formula, symmetry, method, computed band-gap energy [eV]
ordered Ta0.5Nb0.5, P4/mmm, HSE06 hybrid DFT, 0.00